DFT results

BaTe₂ (C2/c)
functional: r²SCAN+rVV10
volume: 40 Å³/atom

SnP₄O₁₂ (C2/c)
functional: r2SCAN
volume: 13 Å³/atom